| formula | symmetry | method | remark | result |
|---|---|---|---|---|
| TaSi | Cmmm | PBE | - | cell volume (4 atoms) 63.32 Å³ |
| TiNi<sub>6</sub>Sb | P4/mmm | SG4 | - | cell volume 95.01 Å³; number of formula units Z 1 |
| PdTeI<sub>2</sub> | P2<sub>1</sub>/m | r2SCAN+D3(BJ) | doubtful: this method may have relaxed the cell to another structure than the given one | unit cell volume 246.2 Å³; number of atoms in the cell 8 |
| RuTeSe | P2/m | PET-OMat-S (machine-learned potential) | - | unit cell volume (Z = 2) 127.4 Å³; volume per atom 21.23 Å³ |
| WNi4 | I4/m | HSE12s | - | volume of the unit cell (Z = 2) 111.8 Å³ |
| ordered Zr<sub>0.375</sub>Ti<sub>0.625</sub>N | R-3m | r2SCAN | - | cell volume (hexagonal axes) 503.0 Å³; number of atoms in the cell 48 |
| Mg2Ru3In | Cmmm | r2SCAN | - | unit-cell volume 185.7 Å³; number of formula units Z 2 |
| sodium manganese trifluoride | R3m | r2SCAN+U | - | unit cell volume (hexagonal axes) 212.6 Å³; number of formula units Z 3 |